Calculated properties

r²SCAN+rVV10 gives Na2ThGeSe4 (P2/m) a mean Bader atomic volume of sodium of 9.7 Å³, a mean Bader atomic volume of thorium of 21.9 Å³, a mean Bader atomic volume of germanium of 18.8 Å³ and a mean Bader atomic volume of selenium of 36.5 Å³.
r²SCAN predicts that ScZr2Sn2 (P4/mbm) has a 3d-projected electron count per Sc site in the occupied bands of 1.8, an occupied Sc 3d band center relative to the Fermi level of -1.22 eV, a 4d-projected electron count per Zr site in the occupied bands of 3.2, an occupied Zr 4d band center relative to the Fermi level of -1.63 eV, a 5s-projected electron count per Sn site in the occupied bands of 1.3 and an occupied Sn 5s band center relative to the Fermi level of -7.91 eV.
HSE06 predicts that Ba2GeSe2S2 (P21/m) has a calculated energy gap of 2.64 eV.
PBEsol gives CsK4Cl5 (Immm) an enthalpy of formation of -1.99 eV/atom.
r²SCAN+rVV10 predicts that Sn2Se3S (Pm) has an electron effective mass along c of 0.32 m_e, an effective electron mass in the b direction of 0.46 m_e and a m_e* along a of 0.65 m_e.
r²SCAN+rVV10 shifted to the HSE06 gap gives HgGaAlSe2S2 (C2) a calculated absorption threshold measured from the band-gap energy of 0.10 eV, a lowest photon energy with direct absorption coefficient α_dir ≥ 10 μm⁻¹ of 3.29 eV, an optical absorption coefficient for vertical transitions at a wavelength of 589 nm of 0.00 per μm and an ideal PCE at 0.5 μm absorber thickness (direct transitions only) of 12.9 %.
r²SCAN+rVV10 gives C20H20MnN2O8 (P-1) a hole effective mass along a direction 4° from [011] of 16 m_e.
PBEsol predicts that KNiF2Cl2 (P4/mmm) (on the lattice of KTiF2Cl2) (remark: without LO-TO splitting) has a maximum zone-center phonon frequency (no LO-TO splitting) of 378 1/cm.
r²SCAN+rVV10 predicts that In2SiS3 (P-1) has an electric field gradient (EFG) V_zz at silicon nuclei of -2.25 ×10²¹ V/m² and a Si-site field-gradient asymmetry parameter of 0.96.
PBEsol gives the (010) surface of Bi2InS4I (C2/m) (7.9 Å film) a VBM depth below vacuum of 6.08 eV.
r²SCAN predicts that a Sr3MoO6(10-1) slab (P21/c) (O-terminated, with O, O and Sr beneath, from the bulk band edges) has a VBM depth below vacuum of 5.87 eV.
PBE gives NaInTe2 (I4/mcm) an enthalpy of formation of -0.58 eV/atom.